DFT results

crystal; symmetry; method; energy spacing of the two uppermost valence bands [eV]
OsPS; P2_1/c, #14; r2SCAN; 0.00